Simulation summary

crystal & symmetry & system & method & result \\
\hline
SrIrCl$_{6}$ & C2/c & for T = 300 K & r2SCAN+rVV10 & intragranular κ$_{lat}$ along the a axis (grain size 100 nm) 0.61 W/mK; lattice thermal conductivity along the b axis within a single 100 nm grain 0.50 W/mK; intragrain lattice thermal conductivity along c for a grain size of 100 nm 0.74 W/mK \\
Mg2Pt2ZnSi & Ibam & - & r²SCAN & calculated band gap E$_{g}$ 0.00 eV \\
LaAg2Zn3 & P6/mmm & - & r²SCAN & formation enthalpy -0.29 eV atom⁻¹ \\
K$_{3}$Ag$_{3}$P$_{2}$ & R-3m & - & r2SCAN+rVV10 & DOS effective mass m$_{d}$* of the conduction band 0.44 mₑ; effective conduction band density of states (300 K) 7.4e+18 per cm³; E$_{CB2}$ − E$_{CB1}$ 0.84 eV; hole effective mass m$_{h}$* 0.86 mₑ; hole DOS effective mass 1.4 mₑ; valence band effective density of states N$_{v}$ at room temperature 4.4e+19 per cm³ \\